PdFeCo3Ni3 [P4mm] | PET-OMat-S (machine-learned potential) | conventional cell volume 92.30 Å³ | number of formula units Z 1
Cu2Sb [Fm-3m] | r2SCAN+rVV10 | unit cell volume (Z = 4) 215.0 Å³
SrPbFe2O5 [P4/nmm] | r²SCAN | unit cell volume (Z = 2) 238.1 Å³ | volume per atom 13.23 Å³
TaRu5Al4 [P4/mmm] | PET-MAD-S 1.6 (machine-learned potential) | unit cell volume 138.5 Å³ | number of atoms in the cell 10 | volume per atom 13.85 Å³
FeB-type TiSi [Pnma] | r2SCAN+rVV10 | cell volume 117.3 Å³ | number of formula units Z 4
LaVNO [P4/mmm] | r²SCAN | cell volume 59.28 Å³ | number of atoms in the cell 4
Al4GaN3O3 [Pmm2] | LDA | volume of the conventional unit cell (11 atoms) 124.5 Å³
PbMg3S2Se2 [Cmmm] | AM05 | unit cell volume 347.5 Å³ | number of atoms in the cell 16